Simulation summary

In2O3 (indium oxide) (Pbcn), O vacancy migration, ion charge: -2, path: the easiest that leads in all three directions by r2SCAN on a learned potential's paths → 3D migration barrier 0.93 eV
Pt5RhTe12 (platinum rhodium telluride) (C2/m), Te vacancy migration, path: the easiest that leads in all three directions by r2SCAN+rVV10 on a learned potential's paths → 3D migration barrier 2.71 eV
Ba4Mn3O10 (Cmce), Ba migration by the vacancy mechanism, charge: 2, path: the easiest that leads in all three directions by r2SCAN+U on a learned potential's paths → 3D migration barrier 2.53 eV
Y4MgRh3O12 (P-1), O migration by the vacancy mechanism, path: the easiest that leads in all three directions by r2SCAN on a learned potential's paths → 3D migration barrier 1.42 eV